| crystal | symmetry | method | result |
|---|---|---|---|
| ordered ZrSe1.5S0.5 | Pmn21 | r2SCAN+rVV10 shifted to the HSE06 gap | RI at 589 nm (along a) 4.49; index of refraction for b-polarized light (589 nm) 4.48; refractive index along the c axis at 589 nm 3.33 |
| Rb2WF6 | P-3m1 | r2SCAN+U shifted to the HSE06 gap | n(E ⊥ c) at 589 nm 1.58; refractive index along the c axis at 589 nm 1.55 |
| NiCrO3 | P-1 | r2SCAN+U shifted to the HSE06 gap | real part of the refractive index at 589 nm with the electric field 65° off the b axis 2.61; real part of the refractive index at 589 nm with the electric field 27° off the b axis 3.43; n(589 nm) at 21° from c 4.60 |
| CsAgBeF4 | P21/m | r2SCAN shifted to the HSE06 gap | n(589 nm) at 8° from c 1.53; index of refraction for b-polarized light (589 nm) 1.54; RI at 589 nm (almost normal to the bc plane) 1.54 |
| Bi3AgO6 | P21/c | r2SCAN shifted to the HSE06 gap | n(589 nm) for E ⊥ bc 2.74; refractive index along the c axis at 589 nm 2.80; index of refraction for b-polarized light (589 nm) 2.93 |
| Ti2CaO5 | Cmcm | r2SCAN shifted to the HSE06 gap | RI at 589 nm (along a) 1.82; index of refraction for b-polarized light (589 nm) 2.01; refractive index along the c axis at 589 nm 1.84 |
| KAgTeCl6 | P312 | r2SCAN+rVV10 shifted to the HSE06 gap | n(E ⊥ c) at 589 nm 2.06; refractive index along the c axis at 589 nm 1.99 |
| CoCaPoO5 | C2/c | r2SCAN+U shifted to the HSE06 gap | n(589 nm) at 8° from c 2.33; index of refraction for b-polarized light (589 nm) 2.36; RI at 589 nm (almost normal to the bc plane) 3.04 |
| Ta3Pb2TlO10 | P4/mmm | r2SCAN shifted to the HSE06 gap | n(E ⊥ c) at 589 nm 2.28; refractive index along the c axis at 589 nm 2.29 |
| PbRuF5 | C2/c | r2SCAN shifted to the HSE06 gap | index of refraction for b-polarized light (589 nm) 1.71; n(589 nm) at 56° from c 1.76; refractive index at 589 nm for light polarized at 30° to a 1.76 |
| K4Ti2(O2)2F8·H2O | C2/c | r2SCAN shifted to the HSE06 gap | n(589 nm) at 43° from c 1.50; index of refraction for b-polarized light (589 nm) 1.55; refractive index at 589 nm for light polarized at 13° to a 1.60 |
| C12H8Cl2CuN4 | P21/c | r2SCAN+rVV10 shifted to the HSE06 gap | refractive index at 589 nm for light polarized at 14° to a 1.62; n(589 nm) at 21° from c 1.91; index of refraction for b-polarized light (589 nm) 1.93 |
| CsBSe3 | Cc | r2SCAN+rVV10 shifted to the HSE06 gap | refractive index at 589 nm for light polarized at 3° to a 2.14; index of refraction for b-polarized light (589 nm) 2.21; refractive index at 589 nm nearly normal to the ab plane 2.64 |
| Ca2CuO2Cl2 (calcium copper oxychloride) | I4/mmm | r2SCAN shifted to the HSE06 gap | n(E ⊥ c) at 589 nm 2.14; refractive index along the c axis at 589 nm 1.82 |
| CdTeO4 (cadmium tellurate) | P2/c | r2SCAN shifted to the HSE06 gap | refractive index at 589 nm for light polarized at 17° to a 2.02; index of refraction for b-polarized light (589 nm) 2.06; n(589 nm) at 22° from c 2.09 |
| Al5O3N3 | Pmm2 | r2SCAN shifted to the HSE06 gap | RI at 589 nm (along a) 1.82; index of refraction for b-polarized light (589 nm) 1.81; refractive index along the c axis at 589 nm 1.82 |